First-principles data

## cesium rhodium chloride Cs₃RhCl₆ in C2/m
r2SCAN+rVV10 results
nearest-neighbour bond length d(Rh–Cl): 2.35 Å
nearest-neighbour bond length d(Cs–Cl): 3.23 Å